{"formula": "CoPd3", "sg": "P4/mmm", "case": "(102) surface, ending in Pd over CoPd", "xc": "r2SCAN", "site-projected magnetic moment of the outermost Pd atoms [Bohr magnetons]": 0.29, "site-projected magnetic moment of the outermost Co atoms [Bohr magnetons]": 2.30}
{"formula": "theophrastite (nickel dihydroxide)", "case": "(01-13) surface, outermost layer H (out of NiH2), subsurface O, NiH (out of NiH2) and O", "xc": "r2SCAN+U+rVV10", "site-projected magnetic moment of the outermost Ni atoms [Bohr magnetons]": 1.68}
{"formula": "FeCo3Al2(100) surface", "sg": "P4/mmm, tetragonal", "case": "outermost layer half a layer of Co, subsurface FeAl2", "xc": "r2SCAN", "site-projected magnetic moment of the outermost Fe atoms [Bohr magnetons]": 3.11}
{"formula": "KCrP2S7(001) surface", "sg": "C2, monoclinic", "case": "outermost layer half a layer of K, subsurface S", "xc": "r2SCAN", "site-projected magnetic moment of the outermost Cr atoms [Bohr magnetons]": 2.73}
{"formula": "fcc rhodium monohydride(110) surface", "case": "outermost layer half a layer of RhH, subsurface RhH", "xc": "r2SCAN", "site-projected magnetic moment of the outermost Rh atoms [Bohr magnetons]": 0.52}
{"formula": "Sr3NiScO6", "sg": "C2/c", "case": "(11-1) surface, ending in 2 Sr over O", "xc": "r2SCAN+U", "site-projected magnetic moment of the outermost Ni atoms [Bohr magnetons]": 1.01}
{"formula": "HoMnSi(100) surface", "sg": "Pnma, orthorhombic", "case": "outermost layer Ho, subsurface Mn", "xc": "r2SCAN", "remark": "4f moments left out", "site-projected magnetic moment of the outermost Mn atoms [Bohr magnetons]": 3.91}
{"formula": "EuUI6(010) surface", "sg": "C2/c, monoclinic", "case": "outermost layer 2 I, subsurface EuUI4", "xc": "r2SCAN+rVV10", "site-projected magnetic moment of the outermost Eu atoms [Bohr magnetons]": 6.82, "site-projected magnetic moment of the outermost U atoms [Bohr magnetons]": 2.03}
{"formula": "MnCo3Ga2(001) surface", "sg": "Cmmm, orthorhombic", "case": "outermost layer half a layer of Co, subsurface MnGa2", "xc": "r2SCAN", "site-projected magnetic moment of the outermost Co atoms [Bohr magnetons]": 1.91}